First-principles data

Compound	Space group	Case	Method	Remark	Result
NPtRhSr2	P4/mmm	C_{N}, 1/6 substitution	r2SCAN+SOC	-	density of states within about 0.4 eV of the Fermi energy 0.429 states/eV per atom
Cu5MnNi6	P2/m	-	r²SCAN	-	principal component of the electric field gradient at the manganese site -1.09 ×10²¹ V/m²; EFG asymmetry (Mn) 0.25; abs(CQ) for Mn 8.72 MHz; highest NQR transition frequency for Mn 2.58 MHz
Ag3Sr2Zn2	C2/m	-	r²SCAN	-	hyperbolic bandwidth 0.00 eV; mean imaginary part of the interband dielectric function from 800 to 2500 nm 34
PrSnZn	Pnma	-	r²SCAN	4f moments left out; the magnetic order is undecided	maximum atomic magnetic moment μ_max 0.10 μ_B; magnetic polarization J 0.04 T; magnitude of the spin polarization at the Fermi level 1 %; energy gain of the FM state over the most stable alternative spin configuration 1 meV per magnetic atom
ordered Rb0.5Li0.5NdS2	Cmcm	-	r2SCAN+rVV10	-	enthalpy of formation -2.11 eV per atom
CuLiMgS4Si	I-4	-	HSE	-	computed band gap 3.71 eV
Ge3N3Sc4Ti2	C2/c	-	r²SCAN	-	product of resistivity and electron mean free path along the least favourable axis 45.4 ×10⁻¹⁶ Ω m²
Se5SnZn4	Imm2	under biaxial strain of -0.5% in the (001) plane	GGA-PBEsol	-	lowest ω_opt(Γ) (< 0 if imaginary) 14.09 cm-1
Rb2CeSc2S6	C2/m	-	r2SCAN+rVV10	-	average Bader volume per Rb atom 28.0 Å³; average Bader volume per Ce atom 18.1 Å³; average Bader volume per Sc atom 10.3 Å³; average Bader volume per S atom 32.1 Å³
zirconium phosphite	P-3m1	-	HSE	-	computed monolayer bandgap Eg 6.15 eV
InMgY3	Cmcm	-	r²SCAN	-	K0 51 GPa
ordered AgGaTe0.5Se1.5	C2	F_{Se}, 4c position, (x, y, z) = (0.25, 0.23, 0.29), growth chemical potentials minimizing the defect's E_form	r2SCAN+rVV10 with HSE06 band edges	-	formation energy E_f of the defect with charge +1 for a Fermi level at the top of the valence band 0.82 eV; formation energy E_f of the defect with charge 0 for a Fermi level at the top of the valence band 1.96 eV; formation energy E_f of the defect with charge -1 for a Fermi level at the top of the valence band 2.59 eV
SnBr2	C2/m	-	rVV10	without LO-TO splitting	highest-frequency Γ mode without LO–TO splitting 153 cm-1
olivine lithium ferrophosphate	-	-	r2SCAN+U	-	average Bader volume per Li atom 3.1 Å³; average Bader volume per Fe atom 10.1 Å³; average Bader volume per P atom 2.8 Å³; average Bader volume per O atom 14.2 Å³
Cu2S3SiTeZn	Cm	N_{S}, 2a position (0.86, 0, 0.71), optimal growth conditions for forming this defect	r2SCAN with HSE06 band edges	further charges may be stable	formation energy ΔEf with the Fermi level at the center of the bandgap 2.13 eV
Sr2CaMg3	P4/mmm	-	GGA-PBEsol	-	atomic volume 33.6 Å³/atom
As4SiV4	Pmc2_1	-	r2SCAN+rVV10	-	enthalpy of formation -0.57 eV per atom
ordered ZnSnAs0.5P1.5	C2	-	r2SCAN shifted to the HSE06 gap	-	RI (long-wavelength limit) 3.23; optical dielectric constant 10.4; optical constant n at 589 nm 3.80; birefringence in the long-wavelength limit 0.039; birefringence value (Δn) at λ = 589 nm 0.083; threshold energy for direct absorption of 1 per micrometer 1.47 eV
B20InNi21	Pm-3m	-	r²SCAN	-	L* value 72; colour parameter a* 4; CIELAB b* 2; C*ab 4
FeNiS4	P2_1/c	-	r²SCAN	-	magnetic moment per atom 0.00 μ_B/atom
Ge3Hf5	P6_3/mcm	(11-22) surface	r²SCAN	-	E_surf 1.87 J/m²
La4Ni3Pt	Pmm2	-	r²SCAN	-	L* value 80; colour parameter a* -1; CIELAB b* 4; C*ab 4
Al3PtY2	R-3m	-	r²SCAN	-	PDOS(EF) of yttrium 4d orbitals per eV per atom of Y 0.82; PDOS(EF) of platinum 5d orbitals per eV per atom of Pt 0.26; PDOS(EF) of aluminum 3p orbitals per eV per atom of Al 0.27
BGe2La2Ru2	C2/m	-	r²SCAN	-	enthalpy of formation -0.77 eV per atom